DFT results

According to r2SCAN, NbNi6Cu5 [P2/m] has an absorption cross section per particle volume (C_abs/V) for a small sphere immersed in water, 400 to 700 nm of 14 μm²/μm³ and an absorption cross section per particle volume (C_abs/V) for a small sphere immersed in water, 700 to 1350 nm of 3.3 μm²/μm³. At the r2SCAN level, ScHfNiRu [F-43m] shows an absorption cross section per particle volume (C_abs/V) for a small sphere immersed in water, 400 to 700 nm of 15 μm²/μm³ and an absorption cross section per particle volume (C_abs/V) for a small sphere immersed in water, 700 to 1350 nm of 7.4 μm²/μm³.